DFT results

L12 MnNi₃ [Pm-3m] was studied in DFT (LDA), where its cell volume V equals 41.29 Å³ and its number of atoms in the cell equals 4.